DFT results

Q: What does r²SCAN give for orthorhombic Sc5Ge2Te2 (Cmce, no. 64)?
A: The total spin moment M_spin with spin–orbit coupling (SOC) is 2.08 μB per formula unit.

Task: estimate the r²SCAN result for Ni15Al4Sn (P4/mmm).
Answer: total spin moment M_spin with spin–orbit coupling (SOC) 4.00 μB per formula unit

Task: estimate the r²SCAN+U result for orthorhombic V2TaO6 (Amm2, no. 38).
Answer: total spin moment M_spin with spin–orbit coupling (SOC) 3.00 μB per formula unit

Task: estimate the r²SCAN result for Bi2O3(SeO4) (P1).
Answer: total spin moment M_spin with spin–orbit coupling (SOC) 0.50 μB per formula unit